Simulation summary

With the RPA on a second structure type (on r²SCAN's orbitals), we obtain for ScPtBi (space group F-43m) a RPA relative energy of the PbFCl-type structure of 230 meV per atom.